Calculated properties

r²SCAN+rVV10 gives Cs₂PbGeBr₆ (space group Fm3̄m) a unit-cell volume of 1468 Å³ and a number of formula units Z of 4.

r²SCAN gives Li4AuN (space group Pmma) a cell volume V (Z = 2) of 167.6 Å³.

PET-OMat-S (machine-learned potential) predicts that InAl₃P₄ (space group Cm) has a unit cell volume of 354.2 Å³ and a number of formula units Z of 2.

PBEsol+D3(BJ) predicts that CsSnSb (space group P63mc) has a unit cell volume (6 atoms) of 227.8 Å³.

PET-OMat-S (machine-learned potential) predicts that MnPd5 (space group Amm2) has a volume of the conventional unit cell of 182.6 Å³ and a number of atoms in the cell of 12.

GGA-PBEsol predicts that Sn3VN (space group C2/m) (remark: doubtful: the cells may differ in a second way, such as a distortion that only some of them made, so their differences needn't come from the stated change) has a cell volume (Z = 4) of 416.0 Å³.

r²SCAN gives RhCu₅ (space group P4/mmm) a unit cell volume of 71.48 Å³ and a number of formula units Z of 1.

PET-MAD-S 1.6 (machine-learned potential) gives Ta4CN (space group P312) a unit-cell volume (Z = 3) of 244.0 Å³.

r²SCAN gives LiCaIr (space group P6₃/mmc) a unit-cell volume of 111.8 Å³ and a number of formula units Z of 2.

GGA-PBE predicts that B2 PdCu has a volume of the unit cell (2 atoms) of 27.40 Å³.

r²SCAN+SOC predicts that MgCd₂AsClI₂ (space group Pm) has a unit-cell volume of 243.6 Å³ and a number of formula units Z of 1.

r²SCAN predicts that La₁₂Ni₅Bi (space group Immm) has a conventional cell volume of 1060 Å³ and a number of formula units Z of 2.

r²SCAN gives Er2Ru3Si5 (space group Ibam) a volume of the conventional unit cell (40 atoms) of 638.8 Å³.

MS1 predicts that Zr3HfCN3 (space group P4mm) has a volume of the conventional unit cell of 97.22 Å³ and a number of formula units Z of 1.

rev-vdW-DF2 predicts that WBiI (space group P-6m2) has a conventional cell volume (Z = 2) of 152.8 Å³.

r²SCAN+rVV10 predicts that CuC₅ (space group R3̄m) has a unit-cell volume (hexagonal axes, Z = 6) of 366.1 Å³ and a volume per atom of 10.17 Å³.

MACE-MPA-0 (machine-learned potential) gives rock-salt lanthanum monophosphide (space group Fm3̄m) a unit cell volume (8 atoms) of 222.3 Å³.

r²SCAN gives Cu₂ZnSnS₃Se (space group C2) a cell volume of 659.1 Å³, a number of formula units Z of 4 and a volume per atom of 20.60 Å³.

r²SCAN predicts that Tl₂AcReO₆ (space group C2/m) has a cell volume of 327.6 Å³, a number of formula units Z of 2 and a volume per atom of 16.38 Å³.

optB88-vdW predicts that L12 TaIr₃ (space group Pm3̄m) has a unit cell volume (4 atoms) of 60.80 Å³ and a volume per atom of 15.20 Å³.

r²SCAN predicts that CaMg₄Pb₂Ge (space group P4/mmm) has a cell volume (Z = 1) of 205.4 Å³ and a volume per atom of 25.68 Å³.

GGA-PBEsol predicts that BaSrZr₂O₆ (space group P4/mmm) has a unit-cell volume of 143.7 Å³, a number of formula units Z of 1 and a volume per atom of 14.37 Å³.

r²SCAN0 gives CsRbHfCl₄Br₂ (space group I4̄m2) a unit-cell volume (Z = 2) of 576.5 Å³.

LAK gives CsYCdSe3 (space group Cmcm) a cell volume of 794.2 Å³ and a number of formula units Z of 4.